{"compound": "Pt₅Ni₂Ta", "space_group": "Pbam", "method": "DFT (r2SCAN)", "energy above the convex hull [meV per atom]": 58, "cohesive energy [eV per atom]": 6.10, "Fermi-level density of states [per eV per atom]": 0.69, "γ_bare [mJ/(mol K²)]": 13.12, "density ρ [g/cm³]": 18.32, "SOC-corrected formation energy [eV per atom]": -0.383}